formula	symmetry	functional	valence-band spin splitting Δv [meV]	spin-orbit-induced spin splitting in the conduction band [meV]
Li₂B₄O₇	#110	r2SCAN with spin–orbit coupling	0.00	0.00